DFT results

formula, symmetry, case, theory, CBM depth below vacuum [eV]
ilmenite-type ZnSnO3, R-3, "(10-11) surface, 4.4 Å film", r²SCAN, 4.95